Computed values

Crystal, Space group, Theory, Heat capacity at constant volume (50 K) [J/(mol K)], Heat capacity at constant volume (100 K) [J/(mol K)], Heat capacity at constant volume (200 K) [J/(mol K)], Heat capacity at constant volume (298 K) [J/(mol K)], Heat capacity at constant volume (600 K) [J/(mol K)], Heat capacity at constant volume (1000 K) [J/(mol K)]
CsTiBr3, C2/m, r2SCAN+U+rVV10, 67.5, 99.5, 117.0, 121.0, 124.0, 124.5